Simulation summary

* TlCuHfSe3 (No. 63), Hf_{i}^{×}, 36-atom supercell, elemental reference states: optB88-vdW (remark: doubtful: it includes the strain energy of another functional's geometry) ΔE_f 2.1 eV
* Ag2CrO2 (No. 164), Ag_{Cr}^{×}, 35-atom supercell, elemental reference states: r2SCAN+rVV10 (remark: doubtful: it includes the strain energy of another functional's geometry) ΔE_f 6.6 eV
* MgPtTe (No. 216), Mg_{Pt}^{×}, 24-atom supercell, elemental reference states: LDA (remark: doubtful: it includes the strain energy of another functional's geometry) ΔE_f 2.0 eV
* Ga3B2As5 (Imm2), neutral As vacancy (next to 2 B and 2 Ga), 50-atom cell, from the pure elements: r2SCAN ΔE_f 3.1 eV
* Sc3In5 (No. 65), v_{In}^{×} (site 1 of 3), 32-site supercell, μ_Sc at the Sc-rich limit: SCAN+rVV10 (remark: doubtful: it includes the strain energy of another functional's geometry) ΔE_f 0.2 eV
* NbPt (No. 123), H_{i}^{×}, 32-site supercell, μ_Nb at the Nb-rich limit: BEEF-vdW (remark: doubtful: it includes the strain energy of another functional's geometry) ΔE_f 0.4 eV
* Hf2CSn (No. 166), Hf_{i}^{×}, 28-atom supercell, elemental reference states: PET-OMat-S (machine-learned potential) ΔE_f 4.6 eV
* SrMg3SiN4 (I41/a), neutral Mg vacancy, site 16f at 0.02 0.41 0.56, Mg-rich: r2SCAN ΔE_f 5.3 eV
* Ag5In2Sn (Pmmm), neutral Ag-on-Sn antisite, 32-atom cell, from the pure elements: SevenNet-0 (machine-learned potential) ΔE_f -0.3 eV
* Au9AgIn2 (No. 123), In_{i}^{×}, 24-atom supercell, elemental reference states: PBEsol ΔE_f 3.9 eV
* MgZn2Te3 (Cmc21), neutral Zn vacancy (site 1 of 2), 24-atom cell, from the pure elements: r2SCAN+rVV10 (remark: doubtful: it includes the strain energy of another functional's geometry) ΔE_f 2.8 eV
* Y2Sc2O (P4/mmm), neutral Sc vacancy (12-fold site), 30-atom cell, from the pure elements: TM (remark: doubtful: it includes the strain energy of another functional's geometry) ΔE_f 2.0 eV